First-principles data

amorphous SiO2–P2O5 (90.7 mol% SiO2, 9.3 mol% P2O5) by r²SCAN+rVV10 (remark: a learned potential made the glass) => mean Born charge (O) -1.57 e, mean Born charge (P) 3.38 e, mean Born charge (Si) 3.26 e
amorphous Hf62Ta22Si16 oxide by r²SCAN+rVV10 (remark: a learned potential made the glass) => mean Born charge (Hf) 5.02 e, mean Born charge (O) -2.35 e, mean Born charge (Si) 3.67 e, mean Born charge (Ta) 5.84 e
amorphous As24Sb24Te29Se23 (at.%) by r²SCAN+rVV10 (remark: a learned potential made the glass) => mean Born charge (As) 0.74 e, mean Born charge (Sb) 3.04 e, mean Born charge (Se) -2.09 e, mean Born charge (Te) -1.49 e
amorphous As19Ge9S72 by r²SCAN+rVV10 (remark: a learned potential made the glass) => mean Born charge (As) 1.85 e, mean Born charge (Ge) 2.48 e, mean Born charge (S) -0.79 e
amorphous Zn78Ga12W10 oxide by r²SCAN+rVV10 (remark: a learned potential made the glass) => mean Born charge (Ga) 2.89 e, mean Born charge (O) -2.06 e, mean Born charge (W) 5.65 e, mean Born charge (Zn) 2.16 e
amorphous TiO2–La2O3–SiO2 (57.5 mol% TiO2, 14.9 mol% La2O3, 27.6 mol% SiO2) by r²SCAN+rVV10 (remark: a learned potential made the glass) => mean Born charge (La) 4.31 e, mean Born charge (O) -2.31 e, mean Born charge (Si) 3.60 e, mean Born charge (Ti) 4.64 e
amorphous SiO2–TiO2–P2O5–ZrO2 (65.6 mol% SiO2, 19.4 mol% TiO2, 7.5 mol% P2O5, 7.5 mol% ZrO2) by r²SCAN+rVV10 (remark: a learned potential made the glass) => mean Born charge (O) -1.79 e, mean Born charge (P) 3.64 e, mean Born charge (Si) 3.51 e, mean Born charge (Ti) 4.12 e, mean Born charge (Zr) 4.37 e
amorphous HfO2–Al2O3–TiO2 (58.6 mol% HfO2, 14.9 mol% Al2O3, 26.4 mol% TiO2) by r²SCAN+rVV10 (remark: a learned potential made the glass) => mean Born charge (Al) 3.05 e, mean Born charge (Hf) 4.99 e, mean Born charge (O) -2.36 e, mean Born charge (Ti) 4.66 e
amorphous As40Te17Se43 (at.%) by r²SCAN+rVV10 (remark: a learned potential made the glass) => mean Born charge (As) 1.47 e, mean Born charge (Se) -1.28 e, mean Born charge (Te) -0.29 e
amorphous PbO–GeO2–Bi2O3–Nb2O5 (50.3 mol% PbO, 29.9 mol% GeO2, 12.6 mol% Bi2O3, 7.2 mol% Nb2O5) by r²SCAN+rVV10 (remark: a learned potential made the glass) => mean Born charge (Bi) 3.86 e, mean Born charge (Ge) 3.53 e, mean Born charge (Nb) 5.42 e, mean Born charge (O) -2.34 e, mean Born charge (Pb) 3.03 e
amorphous Zn52Ga24Al17Zr7 oxide by r²SCAN+rVV10 (remark: a learned potential made the glass) => mean Born charge (Al) 2.78 e, mean Born charge (Ga) 2.86 e, mean Born charge (O) -2.02 e, mean Born charge (Zn) 2.09 e, mean Born charge (Zr) 4.71 e
amorphous Ge5Si15Se80 (at.%) by r²SCAN+rVV10 (remark: a learned potential made the glass) => mean Born charge (Ge) 2.22 e, mean Born charge (Se) -0.56 e, mean Born charge (Si) 2.22 e
amorphous In2O3-Ga2O3-SnO2 (molar ratio 67:21.7:11.3) by r²SCAN+rVV10 (remark: a learned potential made the glass) => mean Born charge (Ga) 2.99 e, mean Born charge (In) 3.26 e, mean Born charge (O) -2.12 e, mean Born charge (Sn) 4.00 e